First-principles data

Task: estimate the r²SCAN+rVV10 with HSE06 band edges result for R-3 In6WO12(0001) on Cmce KO(111).
Answer: valence-band edge of In₆WO₁₂ above that of KO -2.96 eV and conduction-band edge of In₆WO₁₂ above that of KO -3.48 eV

Task: estimate the r²SCAN+rVV10 result for SrGdBi [P4/nmm].
Answer: enthalpy of formation -0.9 eV/atom